Within PBE, PtPdGa2 in P4/mmm is found to have a conventional cell volume of 61.92 Å³, a number of formula units Z of 1 and a volume per atom of 15.48 Å³.
Within r2SCAN, RbPu2F8 in C2/m is found to have a conventional cell volume (Z = 2) of 343.9 Å³.